| Formula | Symmetry | System | Theory | Phonon frequency below which 50% of the heat is carried [cm-1] | Phonon frequency below which 90% of the heat is carried [cm-1] |
|---|---|---|---|---|---|
| Li2O2 | P-62m | at 300 K | DFT-r2SCAN | 149 | 284 |
| Li2Ti6O13 | No. 12 | for T = 300 K | DFT-r2SCAN | 70 | 265 |
| K4Be3O5 | C2/c | at 300 K | DFT-r2SCAN | 289 | 465 |
| TaNbO5 | No. 9 | for T = 600 K | DFT-r2SCAN | 67 | 305 |